| Crystal | Symmetry | Case | Functional | Remark | Result |
|---|---|---|---|---|---|
| ScGaAl2O6 | C2/c | - | DFT-r2SCAN | - | mean phonon frequency (Sc) 293 cm-1; mean phonon frequency (Ga) 216 cm-1; mean phonon frequency (Al) 469 cm-1; mean phonon frequency (O) 487 cm-1 |
| amorphous Si63Li25Na12 oxide | - | - | r2SCAN+rVV10 | a learned potential made the glass | Cahill-Pohl minimum thermal conductivity at 300 K 1.1 W/(m K); Cahill-Pohl minimum thermal conductivity at high temperature 1.2 W/(m K); longitudinal speed of sound 5.61 km/s; transverse speed of sound 3.36 km/s |
| CmOCl | P4/nmm | - | DFT-r2SCAN | - | calculated band gap 3.52 eV |
| C<sub>4</sub>H<sub>2</sub>N<sub>2</sub>O<sub>2</sub>STl<sub>2</sub> | P2<sub>1</sub>/c | - | r2SCAN+SOC | - | r2SCAN gap with the coupling 2.49 eV |
| La3Ag3Zn8 | Immm | - | DFT-r2SCAN | - | mean Bader basin volume (La) 22.8 Å³; mean Bader basin volume (Ag) 21.4 Å³; mean Bader basin volume (Zn) 18.2 Å³ |
| AlPd<sub>2</sub> | Pnma | - | DFT-r2SCAN | - | volume 14.3 Å³/atom |
| orthorhombic Sr<sub>3</sub>P<sub>4</sub>(110)/cubic PtP<sub>2</sub>(100) junction | - | - | r2SCAN+rVV10 | - | work of separation 1.32 J/m²; shortest distance across 2.24 Å; interface dipole -2.19 eV |
| C2/c PrNbO4(010) on P-4m2 Ga2AsP(100) [zincblende (110)], fit 3 | - | - | r2SCAN+rVV10 | - | work of separation 0.857 J/m²; shortest distance across 1.95 Å; interface dipole -1.27 eV |
| GeSi<sub>5</sub> | I-4m2 | -2% axial strain in the [110] direction | DFT-HSE06 | - | calculated smallest direct gap 1.157 eV |
| amorphous Hf59Al41 oxynitride with 46% N | - | - | r2SCAN+rVV10 | a learned potential made the glass | density 7.64 g/cm³ |
| Al<sub>2</sub>ZnCr | P4/mmm | - | DFT-r2SCAN | - | permittivity at 633 nm (ε1) 0.79; permittivity at 633 nm (ε2) 19 |
| PtLaGe | I4<sub>1</sub>md | - | DFT-r2SCAN | - | net moment 0.00 μB/atom |
| CuAu<sub>4</sub> | I4/mmm | - | PET-MAD-S 1.6 (machine-learned potential) | - | shear modulus (Hill average) 27.44 GPa; Young's modulus (Hill average) 76.64 GPa; Poisson's ratio (Hill average) 0.397; longitudinal speed of sound in a polycrystal 3.061 km/s; transverse speed of sound in a polycrystal 1.267 km/s; elastic Debye temperature 167.5 K |
| Sc2ZnGa9 | P4/mmm | - | DFT-r2SCAN | - | mean Bader basin volume (Sc) 11.4 Å³; mean Bader basin volume (Zn) 14.5 Å³; mean Bader basin volume (Ga) 18.5 Å³ |
| Al<sub>2</sub>CaO<sub>4</sub> | P2<sub>1</sub>/m | Li<sub>Ca</sub> defect | DD-RSH-CAM | further charges may be stable | transition level above valence band (0/-1) 2.10 eV; transition level below conduction band (0/-1) 6.68 eV |
| CoIrRuNb | Pmmm | - | SCAN | - | density of states within about 0.2 eV of the Fermi level 0.736 states/eV per atom; mean Fermi velocity 4.352 10⁵ m/s |
| ULi<sub>2</sub>O<sub>3</sub> | Cmmm | - | r2SCAN+U | - | energy above hull 38 meV/atom; density 6.48 g/cm³ |
| GaFe<sub>2</sub>Mn<sub>4</sub>Ge | Pmmm | - | DFT-PBEsol | - | spin polarisation near the Fermi level 17.96 %; shear modulus (Hill average) 85.89 GPa; Young's modulus (Hill average) 225.2 GPa; largest spin moment on one atom 1.968 μB; Poisson's ratio (Hill average) 0.311; longitudinal speed of sound in a polycrystal 6.082 km/s |
| TlSrMnI5 | C2/c | - | r2SCAN+U+rVV10 | - | energy above hull 77 meV/atom; density 4.60 g/cm³; formation energy with spin-orbit coupling -1.123 eV/atom |
| Al<sub>3</sub>YLa<sub>12</sub> | P4/mmm | - | DFT-r2SCAN | - | bulk modulus 35 GPa |
| Sc3IrO6 | R-3 | - | DFT-HSE06 | - | energy of formation -2.95 eV/atom |
| β-Ga2O3 | C2/m | Cr on Ga's site | the study of a defect (r2SCAN, along one configuration coordinate) | - | width of the defect's emission band at half its height, at 300 K 0.64 eV; defect's Huang-Rhys factor 10.1 |
| hexagonal Cr<sub>2</sub>AlC(0001)/β-W(110) junction | - | - | r2SCAN+rVV10 | - | work of separation 5.49 J/m²; shortest distance across 2.49 Å; contact potential -0.152 eV |
| SnMnNi<sub>2</sub>O<sub>6</sub> | R3 | T/K = 600 | r2SCAN+U | - | lattice thermal conductivity (a) 7.0 W/(m K); lattice thermal conductivity (b) 7.0 W/(m K); lattice thermal conductivity (c) 8.0 W/(m K) |
| WV<sub>2</sub>SnO<sub>8</sub> | Cmmm | - | r2SCAN+U | - | electron density of states mass 0.89 m_e; effective density of conduction states at 300 K 2.1e+19 per cm³; distance to the next conduction band of its spin 0.38 eV; hole mass 3.3 m_e; hole density of states mass 3.7 m_e; effective density of valence states at 300 K 1.8e+20 per cm³ |
| Pd<sub>8</sub>MnTe<sub>2</sub> | C2/m | - | DFT-r2SCAN | - | largest spin moment within a sphere 4.26 μB |
| NbAg<sub>2</sub>KSe<sub>4</sub> | Ama2 | - | r2SCAN+rVV10 | - | nearest neighbours (Nb–Se) 2.41 Å; nearest neighbours (Ag–Se) 2.59 Å; nearest neighbours (K–Se) 3.50 Å |
| Bi<sub>2</sub>Pb<sub>4</sub>S<sub>7</sub> | R-3m | - | r2SCAN shifted to the HSE06 gap+SOC | - | calculated onset above band gap 0.00 eV; onset of direct absorption at 10 per μm 1.50 eV; direct absorption at 589 nm 34 per μm; efficiency of an ideal solar cell 0.5 μm thick by direct absorption 15.9 % |
| Ti<sub>5</sub>P<sub>2</sub>Te<sub>4</sub> | R-3m | - | r2SCAN+rVV10 | - | nearest neighbours (Ti–P) 2.45 Å; nearest neighbours (Ti–Te) 2.76 Å |
| Al<sub>2</sub>LaGe<sub>2</sub> | P-3m1 | Cd<sub>Al</sub> defect, 1-in-12 replacement | DFT-r2SCAN | - | substitution energy 0.10 eV |
| Zn6S5Te | C2 | neutral S vacancy (site 3 of 3), 36-atom cell, from the pure elements | DFT-PBEsol | - | defect formation energy 3.36 eV |
| Zr<sub>2</sub>NiSe<sub>4</sub> | C2/m | - | DFT-r2SCAN | - | plasma frequency 1.33 eV; rms Fermi velocity 2.42 ×10⁵ m/s; resistivity times mean free path 74.4 ×10⁻¹⁶ Ω m²; lowest plasma frequency 0.98 eV; highest plasma frequency 1.62 eV; resistivity times mean free path along best axis 52.2 ×10⁻¹⁶ Ω m² |